When orthorhombic AlGa<sub>2</sub>BiN<sub>4</sub> (Aem2, #39) is calculated with optB88-vdW (remark: doubtful: it includes the strain energy of another functional's geometry), the energy relative to the I-4 order is 2.507 meV/atom.
When orthorhombic Sn<sub>2</sub>ZnMgAs<sub>4</sub> (Fmm2, #42) is calculated with HSE06 (remark: doubtful: it includes the strain energy of another functional's geometry), the energy relative to the I-4 order is 8.602 meV/atom.
When orthorhombic ZnMgHg<sub>2</sub>Se<sub>4</sub> (Fmm2, #42) is calculated with LDA (remark: doubtful: it includes the strain energy of another functional's geometry), the energy relative to the I-4 order is 2.514 meV/atom.